Simulation summary

| Compound | Space group | Case | Method | Result |
|---|---|---|---|---|
| rhombohedral Bi2Se3 | R-3m | -3% uniaxial strain along [0001] | PET-OMAD-S+D3(BJ) (machine-learned potential) | E(ε) − E(0) 2.836 meV atom⁻¹; tension-positive uniaxial stress -0.982 GPa |
| trigonal HfCo2NiSi5 | P3m1 | - | LDA | electronic DOS in a window of about ±0.2 eV centered on the Fermi energy 0.393 states/eV per atom |